DFT results

When Nb on Ti's site in amorphous SrTiO3 (mean over sites, Fermi level at the valence band's top, against bcc Nb and ω-Ti) is calculated with r2SCAN (remark: the same calculation in HSE06 failed its lab check; a learned potential made the glass), the ΔH$_f$ of the defect, charge state +1 is -1.10 eV, the ΔH$_f$ of the defect, charge state 0 is 2.06 eV and the ΔH$_f$ of the defect, charge state -1 is 5.61 eV.